With r2SCAN+D4, we obtain for orthorhombic In4Se3 (tetraindium triselenide) [Pnnm] a unit cell volume of 799.7 Å³ and a number of atoms in the cell of 28.